Computed values

We ran rSCAN on SrGaSi in I41md and found that its density of states within about 0.2 eV of the Fermi energy is 0.390 states/eV per atom.